Calculated properties

scattering in proportion to the density of states in r2SCAN with spin-orbit coupling predicts that Sb2SeCl in R-3m (temperature: 900) has a S (undoped, T = 900 K, τ⁻¹ ∝ DOS) of -79 μV K⁻¹.